[r²SCAN] Na3PuO4(O2) (space group P21/c, No. 14): m_e* at 5° from a = 13 m_e, electron effective mass along b = 19 m_e, electron effective mass at 5° from the normal to the ab plane = 21 m_e
[HSE06] Ca3AgAlAs2Se2 (space group P2/m, No. 10): computed direct band gap = 1.47 eV, computed band gap with SOC = 1.44 eV, mass density = 4.36 g/cc, formation energy ΔE_cp relative to the most competing phases = 25 meV per atom
[r²SCAN] Ba4Hf3O10 (barium hafnium oxide) (space group I4/mmm, No. 139): mass density = 7.86 g/cc, formation energy ΔE_cp relative to the most competing phases = 0 meV per atom, E_coh = 6.83 eV atom⁻¹
[r²SCAN] V-Mo compound V13Mo3 (space group Amm2, No. 38): resistivity–mean free path product along the worst axis = 5.39 ×10⁻¹⁶ Ω m²
[r²SCAN] Pd5SnP (palladium tin phosphide) (space group P4/mmm, No. 123), (001) face, outermost layer PdSn, subsurface 2 Pd: work function Φ = 4.42 eV
[r2SCAN+U] CaNiMoO4(O2) (space group P212121): formation enthalpy = -1.83 eV atom⁻¹
[r²SCAN] Ni-Rh-Pt compound Ni2Rh5Pt (space group I4/mmm, No. 139): D(E_F) with spin-orbit interaction = 1.00 per eV per atom, atomisation energy per atom including spin-orbit effects = 5.08 eV atom⁻¹
[r2SCAN+SOC] CaFe3Si2 (calcium iron silicide) (space group P63/mmc, No. 194): net spin magnetization = 0.73 T